DFT results

Crystal  Symmetry  Method  Result
GeSi3  R3m  PW91  volume of the conventional unit cell (hexagonal axes) 254.7 Å³; number of formula units Z 3; volume per atom 21.22 Å³
palladium difluoride (PdF2)  Cmmm  DFT (r2SCAN)  volume of the conventional unit cell 288.9 Å³; number of atoms in the cell 18
TmAlF6  Imma  DFT (PBE)  volume of the conventional unit cell 609.0 Å³; number of formula units Z 4; volume per atom 19.03 Å³
EuZn2PAs  P3m1  SevenNet-l3i5 (machine-learned potential)  volume of the conventional unit cell 105.7 Å³; number of atoms in the cell 5
ordered Sc0.25Ga0.5Al0.25N  I-4  r2SCAN-L  volume of the conventional unit cell (16 atoms) 190.7 Å³; volume per atom 11.92 Å³
bcc elemental silicon  -  DFT (PBE)  volume of the conventional unit cell (2 atoms) 29.29 Å³
Si3GeSn2  P3m1  GAM  volume of the conventional unit cell 156.2 Å³; number of formula units Z 1
BaZnSi2N4  I-4  PET-MAD-S 1.6 (machine-learned potential)  volume of the conventional unit cell (Z = 2) 202.1 Å³
Ta2W2VC5  I4/mmm  DFT (PBEsol)  volume of the conventional unit cell 205.7 Å³; number of formula units Z 2
Nb3W2Mo3  P-1  PET-OMAD-S (machine-learned potential)  volume of the conventional unit cell (8 atoms) 129.3 Å³
RaSrSnO4  P4/nmm  DFT (r2SCAN)  volume of the conventional unit cell 226.1 Å³; number of formula units Z 2
AuAl  Cmcm  DFT (r2SCAN)  volume of the conventional unit cell (Z = 4) 134.6 Å³; volume per atom 16.83 Å³